First-principles data

Calculations on InAl3N4 (I-42m, tetragonal) with r²SCAN yield a net moment of 0.00 μB per formula unit.

With r²SCAN, we obtain for Mg4ZnO5 (I4/m, tetragonal) a total spin moment of 0.00 μB/formula unit.